compound, space group, functional, energy of the nonpolar reference structure relative to the polar phase [meV atom⁻¹]
barium ruthenium trioxide, P3m1, DFT-r2SCAN, 219
Hg₂BeTe₃, Cmc2₁, r2SCAN+rVV10, 202